compound, symmetry, functional, longitudinal sound velocity v_l (polycrystalline average) [km s⁻¹], polycrystalline transverse sound velocity [km s⁻¹], Debye temperature (T_D) derived from the elastic tensor [K]
YBiCu2S4, "P3m1, trigonal", "PBEsol, from the elastic constants", 4.69, 2.38, 289
YPdPb, P-62m, "r²SCAN, from the elastic constants", 3.67, 1.77, 212
α-strontium monouranate, -, "r²SCAN, from the elastic constants", 5.30, 2.65, 364
CsCdAs, "P63/mmc, hexagonal", "r²SCAN+rVV10, from the elastic constants", 3.26, 1.91, 191